| compound | symmetry | functional | result |
|---|---|---|---|
| Ti<sub>14</sub>Ge<sub>3</sub>N<sub>12</sub> | P-6m2, No. 187 | r2SCAN | net moment per formula unit 0.00 μB |
| ThRh<sub>2</sub>P<sub>2</sub> | P4/nmm, No. 129 | PBEsol | total spin moment 0.00 μB per formula unit |
| HgP<sub>2</sub> | P4<sub>3</sub>2<sub>1</sub>2, No. 96 | HSE06 | total magnetic moment per formula unit 0.00 μB |
| Ce1 Ru2 Si2 | I4/mmm | r2SCAN | M<sub>tot</sub> 0.96 μB per formula unit |
| CrP<sub>4</sub> | C2/c, No. 15 | r²SCAN+rVV10 | total magnetic moment 0.00 μB per formula unit |
| LuTiNb26V26C54 | P-3m1 | PBEsol | total magnetic moment 0.00 μB/formula unit |
| Ni<sub>3</sub>Si<sub>4</sub> | R-3m, No. 166 | r2SCAN | net moment per formula unit 0.00 μB |
| Cu<sub>4</sub>Se<sub>3</sub>S | P-43m, No. 215 | r2SCAN | M<sub>tot</sub> 0.00 μB per formula unit |